Compound & Space group & Case & Method & Result \\
\hline
orthorhombic ordered Sb$_{2}$Te$_{1.5}$S$_{1.5}$(010) surface & Pmc2$_{1}$ & - & the study of adsorption in HSE06 (starting from r²SCAN+rVV10's structures) & adsorption energy E$_{ads}$ of H at the HSE06 level 0.37 eV \\
Er3Rh7P4 & C2/m & (112) surface & the study of adsorption in HSE06 (starting from r²SCAN's structures) & adsorption energy E$_{ads}$ of H at the HSE06 level -1.13 eV; CO adsorption energy (HSE06) -2.158 eV; HSE06-calculated ΔE_H* − ΔE_CO* 1.02 eV \\
tetragonal Y-Ni-In compound YNi$_{4}$In$_{6}$(110) surface & I-42m & - & the study of adsorption in HSE06 (starting from r²SCAN's structures) & adsorption energy E$_{ads}$ of H at the HSE06 level -0.82 eV; CO adsorption energy (HSE06) -2.132 eV; HSE06-calculated ΔE_H* − ΔE_CO* 1.32 eV \\
tetragonal Hf-Nb-Sn compound HfNbSn(100) surface & I4/mmm & - & the study of adsorption in HSE06 (starting from r²SCAN's structures) & adsorption energy E$_{ads}$ of H at the HSE06 level -1.533 eV \\